DFT results

Crystal  Space group  Method  Result
orthorhombic CuLuCaSeS2  Cmcm  r²SCAN  unit cell volume (24 atoms) 508.3 Å³
rhombohedral AuSr2As  R-3m  M06-SX  unit cell volume (hexagonal axes) 398.1 Å³; number of atoms in the cell 12
KScNb2O6  I-42m  GGA-PBE  unit cell volume (Z = 2) 249.6 Å³
NaLi2Bi  R3m  r²SCAN  unit cell volume (hexagonal axes) 314.0 Å³; number of formula units Z 3
langasite-type Ba3Ga3Si2NbO14  -  SevenNet-0 (machine-learned potential)  unit cell volume (Z = 1) 340.8 Å³
trigonal HfSSe  P3m1  rev-vdW-DF2  unit cell volume 70.76 Å³; number of atoms in the cell 3
C6H6N4O8  P-1  r2SCAN+rVV10  unit cell volume 412.8 Å³; number of formula units Z 2; volume per atom 8.600 Å³
cubic tantalum  Pm-3n  EAM (force field)  unit cell volume 148.4 Å³; number of atoms in the cell 8